Calculated properties

compound  symmetry  case  theory  density of states within about 0.4 eV of the Fermi level [states/eV per atom]
Ag2CuSbTe4  #121  Mg replacing Cu (MgCu), 1/5 substitution  AM05  0.452
Ti3Nb4N7  #166  external pressure of 6 GPa  SOGGA  0.439
Pt2ZnGe  #11  -  PBEsol  0.342
Au5Cu3Sn8  #164  neutral antisite Sn on the Au sublattice (SnAu) (site 2 of 3), 48-atom supercell  r²SCAN  0.355